{"formula": "4H-silicon carbide", "case": "O–Cl complex (O_i–Cl_C)", "xc": "HSE06", "spin magnetic moment in the +3 charge state [Bohr magnetons]": 0, "spin magnetic moment in the +1 charge state [Bohr magnetons]": 0, "spin magnetic moment in the 0 charge state [Bohr magnetons]": 1, "spin magnetic moment in the -1 charge state [Bohr magnetons]": 0}